Calculated properties

Q: What does r²SCAN give for Ni23B6 (Fm-3m, #225)?
A: The volume of the unit cell is 1104 Å³ and the number of formula units Z is 4.